Calculated properties

When VRh3Ge2 [Imma] is calculated with r²SCAN, the nearest neighbours (Rh–Ge) is 2.49 Å and the nearest neighbours (V–V) is 2.55 Å.